Ca2GeP2 (100) [Cmc21], 5.7 Å slab
functional: MACE-MPA-0 (machine-learned potential)
surface energy: 0.70 J m⁻²

Cs [Im-3m], (321) surface
functional: r²SCAN+rVV10
surface energy: 0.10 J m⁻²

Ta2NbB2 [P4/mbm], (221) surface
functional: r2SCAN
surface energy: 3.37 J m⁻²

ZrNb13N (001) [P4/mmm]
functional: r2SCAN
surface energy: 2.12 J m⁻²

CuNbPtS4 [I-4], (110) surface
functional: r2SCAN
surface energy: 0.43 J m⁻²

ThCu2Sn (10-13) [P63/mmc]
functional: r2SCAN
surface energy: 1.43 J m⁻²

TiIrSi (100) [Pnma], Ti termination above Ir
functional: r2SCAN
surface energy: 2.48 J m⁻²

In2BiSe (11-22) [P-3m1]
functional: r²SCAN+rVV10
surface energy: 0.42 J m⁻²

Sc2CS (10-14) [R-3m]
functional: r²SCAN+rVV10
surface energy: 1.16 J m⁻²

MgZn2S3 (110) [Cmc21]
functional: r²SCAN+rVV10
surface energy: 0.65 J m⁻²

CaGa2Sn (100) [Pnma], 10.7 Å slab
functional: PET-OMAD-S (machine-learned potential)
surface energy: 0.64 J m⁻²

Na3Mg3Sc3TeSe8 [Cm], (001) surface
functional: r2SCAN
remark: may be polar
surface energy: 1.04 J m⁻²

La10Bi8O27 (001) [P1]
functional: r2SCAN
surface energy: 0.31 J m⁻²

NbS2Cl2 (110) [C2/m], Cl termination above S
functional: r²SCAN+rVV10
surface energy: 0.34 J m⁻²

In2UO6 (01-11) [P321]
functional: r2SCAN
remark: may be polar
surface energy: 0.99 J m⁻²

SrPd2Al9 [I41/amd], (101) surface, ending in half a plane of Pd over 2 Al
functional: r2SCAN
surface energy: 0.90 J m⁻²